DFT results

Task: estimate the LDA result for A15 AlMo3 (Pm-3n, #223).
Answer: unit cell volume (8 atoms) 117.5 Å³